Calculated properties

At the r2SCAN level, ReCoCu2AuGe in P4/nmm shows a unit cell volume (36 atoms) of 478.4 Å³ and a volume per atom of 13.29 Å³.
According to optB88-vdW, spinel tin(IV) nitride in Fd-3m has a unit cell volume of 780.8 Å³, a number of atoms in the cell of 56 and a volume per atom of 13.94 Å³.